Calculated properties

With r2SCAN, against HSE06's band edges, we obtain for the Al interstitial (Al_i) in GaN a defect's deepest level, from the nearer band edge of 0.66 eV.
Calculations on the Be interstitial (Be_i) in Sc2Mo3O12 [Pbcn, no. 60] with r2SCAN, against HSE06's band edges yield a defect's deepest level, from the nearer band edge of 1.22 eV.
Calculations on the Co interstitial (Co_i) in Zr5Ti7O24 [Pc, no. 7] with r2SCAN, against HSE06's band edges yield a defect's deepest level, from the nearer band edge of 2.06 eV.
Calculations on P on S's site in Mg18GeSe6S13 [P1] with r2SCAN+rVV10, against HSE06's band edges yield a defect's deepest level, from the nearer band edge of 0.79 eV and a dopant acceptor level above the valence-band top of 0.79 eV.
Calculations on Na on Ca's site in BaCa2O3 [P-3m1] with r2SCAN, against HSE06's band edges yield a defect's deepest level, from the nearer band edge of 0.82 eV and a defect's acceptor level, above the valence-band top of 0.82 eV.
Calculations on Ca incorporated on the Hf sublattice (CaHf) in ordered Hf0.5Zr0.5O2 [P21/c, no. 14] with r2SCAN, against HSE06's band edges yield a defect's deepest level, from the nearer band edge of 0.90 eV.
Calculations on the H interstitial (H_i) in As4S4 [C2/c, no. 15] with r2SCAN+rVV10, against HSE06's band edges yield a defect's deepest level, from the nearer band edge of 1.18 eV, a defect's donor level, below the conduction-band bottom of 1.30 eV, a defect's acceptor level, above the valence-band top of 1.18 eV and a formation energy of interstitial H⁺ at the valence-band top of 0.53 eV.
With r2SCAN, against HSE06's band edges, we obtain for the As interstitial (As_i) in In4Sn3O12 [P-1, no. 2] a defect's deepest level, from the nearer band edge of 0.26 eV.